| formula | space group | functional | remark | result |
|---|---|---|---|---|
| orthorhombic Mo5B6 (molybdenum boride) | Cmmm, no. 65 | r2SCAN | - | magnetic moment per formula unit 0.00 μB |
| A-site-ordered perovskite BaLaCo2O6 | P4/mmm | r2SCAN | - | total spin moment 4.72 μB per formula unit |
| trigonal DyAl2Si2 (dysprosium aluminum silicide) | P-3m1, no. 164 | r2SCAN | not the ground state | net magnetic moment 4.58 μB per formula unit |
| hexagonal Na2BaO(O2) | P6_3mc, no. 186 | r2SCAN | - | magnetic moment 0.00 μB/formula unit |
| trigonal tricobalt tetraselenide | P-31m, no. 162 | r2SCAN | - | total magnetic moment per formula unit 1.00 μB |
| monoclinic NbB3 (niobium boride) | C2/c, no. 15 | r2SCAN | - | total spin moment 0.00 μB/formula unit |
| triclinic Zr48Si15Bi | P1, no. 1 | r2SCAN | - | net magnetic moment 0.00 μB/formula unit |
| LuYGaSbO7 | Imma | r2SCAN | - | net magnetic moment 0.00 μB/formula unit |